- TaMn₄Zn (#216): DFT-r2SCAN (remark: metallic, and in good metals electrons carry most of the heat) Pugh ratio (K/G) 1.39, compressional wave velocity 5.00 km/s, S-wave velocity V_S 3.03 km/s, v_m 3.35 km/s, Debye temperature θ_D 420 K, κ_ph,min 1.1 W/m-K
- TaNS (#166): r2SCAN+rVV10 Pugh ratio (K/G) 2.04, compressional wave velocity 3.71 km/s, S-wave velocity V_S 2.02 km/s, v_m 2.26 km/s, Debye temperature θ_D 269 K, κ_ph,min 0.69 W/m-K
- MgPtGa (#189): DFT-r2SCAN (remark: metallic, and in good metals electrons carry most of the heat) Pugh ratio (K/G) 4.26, compressional wave velocity 3.96 km/s, S-wave velocity V_S 1.67 km/s, v_m 1.89 km/s, Debye temperature θ_D 220 K, κ_ph,min 0.62 W/m-K
- ScZr₅Al₂ (#55): DFT-r2SCAN (remark: metallic, and in good metals electrons carry most of the heat) Pugh ratio (K/G) 1.80, compressional wave velocity 5.48 km/s, S-wave velocity V_S 3.10 km/s, v_m 3.44 km/s, Debye temperature θ_D 372 K, κ_ph,min 0.85 W/m-K